DFT-PBE gives scandium aluminum gallium nitride (ScAlGaN3) [P3m1] (remark: doubtful: it includes the strain energy of another functional's geometry) a formation energy per atom of -0.99 eV/atom.